DFT results

TiNb5CoNi5 in Imm2 / PET-OMat-S (machine-learned potential) / volume of the unit cell 343.2 Å³ / number of atoms in the cell 24 / volume per atom 14.30 Å³
NbZrCN in R3m, No. 160 / rev-vdW-DF2 / volume of the unit cell (hexagonal axes) 140.0 Å³ / number of formula units Z 3
alpha-wolfram / rSCAN / volume of the unit cell (2 atoms) 31.41 Å³ / volume per atom 15.70 Å³
Zn2Th5As2N6 in P-3m1, No. 164 / r2SCAN meta-GGA / volume of the unit cell 269.7 Å³ / number of formula units Z 1 / volume per atom 17.98 Å³
LaBiO2S in P3m1, No. 156 / DFT (PBEsol) / volume of the unit cell 93.63 Å³ / number of formula units Z 1 / volume per atom 18.73 Å³
CoV2 in Fm-3m, No. 225 / DFT (PBEsol) / volume of the unit cell 165.6 Å³ / number of atoms in the cell 12 / volume per atom 13.80 Å³
Sr2HfSnO6 in P4/mmm, No. 123 / MACE-MPA-0+D3(BJ) (machine-learned potential) / volume of the unit cell (10 atoms) 137.5 Å³
4H-metallic silver / SCC-DFTB (tight binding) / volume of the unit cell (4 atoms) 77.12 Å³
In2Ga3P3As2 in R3m / r²SCAN+D3(BJ)-ATM+SOC / volume of the unit cell (hexagonal axes) 694.7 Å³ / number of formula units Z 3
HfVO4 in Pc, No. 7 / DFT (PBEsol) / volume of the unit cell (12 atoms) 124.5 Å³
Dy4Zr3SnO14 in R-3m / r2SCAN meta-GGA / volume of the unit cell (hexagonal axes, Z = 3) 859.3 Å³
Hf3Si5C8 in P3m1, No. 156 / PET-MAD-S 1.6 (machine-learned potential) / volume of the unit cell 198.3 Å³ / number of formula units Z 1
K2SiAsP in Ima2 / r2SCAN meta-GGA / volume of the unit cell 568.3 Å³ / number of atoms in the cell 20 / volume per atom 28.42 Å³
PbAu2O4 in I41/a / r2SCAN meta-GGA / volume of the unit cell 401.5 Å³ / number of atoms in the cell 28 / volume per atom 14.34 Å³
GdNdRh2Cd2 in Pnma / PBE+U / volume of the unit cell (24 atoms) 531.1 Å³
NbVMo2Se6Te2 in Imm2, No. 44 / rev-vdW-DF2 / volume of the unit cell 528.7 Å³ / number of atoms in the cell 24